DFT results

SrAg4As2 (space group R-3m) by r2SCAN -> per-atom electron population of the occupied Ag(4d) states 9.9, mean energy of the filled silver 4d states measured from the Fermi level -5.04 eV, per-atom electron population of the occupied As(4s) states 1.8, mean energy of the filled arsenic 4s states measured from the Fermi level -11.21 eV, per-atom electron population of the occupied As(4p) states 4.4, mean energy of the filled arsenic 4p states measured from the Fermi level -3.01 eV
K3UV2Se6 (space group #12) by r²SCAN+rVV10 -> ⟨q_Bader⟩(K) 0.78 e, ⟨q_Bader⟩(U) 1.97 e, ⟨q_Bader⟩(V) 1.30 e, ⟨q_Bader⟩(Se) -1.15 e
Mg2Hf2SbAs (space group #63) by PET-OMat-S (machine-learned potential) -> volume per atom 21.9 Å^3/atom
usovite (Ba2CaMgAl2F14) by r2SCAN -> √⟨u_a²⟩ of Ba at 298 K 0.089 Å, root-mean-square displacement of barium atoms along b at 298 K 0.097 Å, rms displacement of Ba along c at 298 K 0.097 Å, √⟨u_a²⟩ of Ca at 298 K 0.094 Å, root-mean-square displacement of calcium atoms along b at 298 K 0.088 Å, rms displacement of Ca along c at 298 K 0.079 Å
Ca12Zn6Al (space group #204) by r2SCAN -> volume per atom 29.9 Å^3/atom
Pd2AgGa8 (space group #12) by r2SCAN -> electric field gradient Vzz at Pd -4.00 ×10²¹ V/m², Pd-site field-gradient asymmetry parameter 0.95, absolute value of the nuclear quadrupole coupling constant of palladium 63.8 MHz, Pd NQR frequency ν_NQR (highest line) 17.0 MHz, electric field gradient Vzz at Ag -10.8 ×10²¹ V/m², Ag-site field-gradient asymmetry parameter 0.25
Nd2Cu(SO4)2(TeO3)2 (space group #2) by r²SCAN+U (remark: 4f levels left out) -> ΔE_hull 0.0 meV per atom, crystal density 5.00 g/cc, total magnetic moment μ_tot excluding 4f electrons 0.00 μB per formula unit, heat of formation with spin-orbit effects included -2.061 eV/atom
tetragonal CdGeAs2(110)/hexagonal MoS2(0001) by r²SCAN+rVV10 -> work of separation 0.26 J m⁻², shortest nearest-neighbour distance across the interface 3.18 Å, dipole potential step across the interface -0.13 eV
NiPtNbO6 (space group #102) by r²SCAN+U -> electric field gradient Vzz at Ni 0.06 ×10²¹ V/m², Ni-site field-gradient asymmetry parameter 0.67, absolute value of the nuclear quadrupole coupling constant of nickel 0.239 MHz, Ni NQR frequency ν_NQR (highest line) 0.128 MHz, electric field gradient Vzz at Nb -2.75 ×10²¹ V/m², Nb-site field-gradient asymmetry parameter 0.87
HfPt2Ag (space group P4/mmm) by r2SCAN -> Hf-site field-gradient asymmetry parameter 0.00, electric field gradient Vzz at Ag 9.60 ×10²¹ V/m², Ag-site field-gradient asymmetry parameter 0.00
AgCuCdSiTe4 (space group #82) by HSE06 with spin–orbit coupling -> intrinsic carrier concentration at 600 K 1.3e+15 cm⁻³, intrinsic carrier concentration at 900 K 7.4e+16 cm⁻³
MgZnO2 (space group Pmn21) by rigid-ion Morse (force field) -> volume per atom 11.8 Å^3/atom
Cs3IrF6 (space group #12) by r²SCAN shifted to the HSE06 gap with spin–orbit coupling -> n(0) 1.56, electronic part of the relative permittivity (εel) 2.42, index of refraction at 589 nm 1.57, zero-frequency electronic birefringence Δn(0) 0.003, double refraction for 589 nm light 0.004, Abbe number 71
L12 TiIr3 (space group Pm-3m) by r2SCAN -> interband ε2 at 0.5 eV 39, interband ε2 at 0.75 eV 28, interband ε2 at 1 eV 27, interband ε2 at 1.25 eV 42, interband ε2 at 1.5 eV 22, interband ε2 at 2 eV 37
X1-La2SiO5(10-1) on orthorhombic Sr3GeO(100) by r²SCAN+rVV10 with HSE06 band edges -> band offset VBM(La2SiO5) − VBM(Sr3GeO) -4.83 eV, band offset CBM(La2SiO5) − CBM(Sr3GeO) 0.751 eV
BaCa2I5Br (space group #8) by PET-MAD-S 1.6 (machine-learned potential) -> volume per atom 44.3 Å^3/atom
MnGeAsO (space group P4/nmm) by r²SCAN+rVV10 -> formation energy from the elements -0.54 eV/atom
AgBiO2 (space group P21/m) by r²SCAN+rVV10 -> bulk modulus divided by modulus of rigidity 3.15, longitudinal sound velocity 3.01 km s⁻¹, vt 1.42 km s⁻¹, mean sound speed 1.60 km s⁻¹, Debye temperature θD 184 K, κL,min 0.49 W/m·K
Eu2Ni3 (space group #164) by PBEsol -> formation energy from the elements -0.16 eV/atom
SnTaNbO6 (space group #8), negative charge carriers (e⁻) by HSE06 with spin–orbit coupling -> Seebeck coefficient α for a doping density of 1e+18/cm³ at 600 K -649 uV/K, Seebeck coefficient α for a doping density of 1e+19/cm³ at 600 K -451 uV/K, Seebeck coefficient α for a doping density of 1e+20/cm³ at 600 K -258 uV/K, Seebeck coefficient α for a doping density of 1e+21/cm³ at 600 K -100 uV/K
UMn2Ge2 (space group I4/mmm) by r2SCAN -> orbital-resolved DOS at EF for U 6d (eV⁻¹ per U atom) 0.41, orbital-resolved DOS at EF for U 5f (eV⁻¹ per U atom) 1.71, orbital-resolved DOS at EF for Mn 3d (eV⁻¹ per Mn atom) 0.39, orbital-resolved DOS at EF for Ge 4s (eV⁻¹ per Ge atom) 0.016, orbital-resolved DOS at EF for Ge 4p (eV⁻¹ per Ge atom) 0.14
Al0.1875Ga0.8125As0.3125Sb0.6875/InGaAs (In content 56.25%) (substrate: AlAs0.4375Sb0.5625(001)) by HSE06 with spin–orbit coupling -> band offset CBM(In0.5625Ga0.4375As) − CBM(Al0.1875Ga0.8125As0.3125Sb0.6875) -0.715 eV, band offset VBM(Al0.1875Ga0.8125As0.3125Sb0.6875) − VBM(In0.5625Ga0.4375As) 0.404 eV, calculated energy gap of Al0.1875Ga0.8125As0.3125Sb0.6875 0.818 eV, calculated energy gap of In0.5625Ga0.4375As 0.507 eV
barium titanium selenide (space group #194) by r²SCAN+rVV10 -> solar absorptivity of the opaque material 68 %, visible light transmittance of a 10 nm film 54 %, width of the photon-energy range with hyperbolic dispersion 0.17 eV, average interband ε₂ between 800 and 2500 nm 6.1
Mg3Ti2O7 (space group #36) by r2SCAN -> hydrostatic bulk modulus 170 GPa